Crystal, Symmetry, Case, Theory, Average screening-induced shift of the palladium 3d5/2 level [eV]
La1 Pd1 Si3, I4mm, element: Pd, r²SCAN, 0.72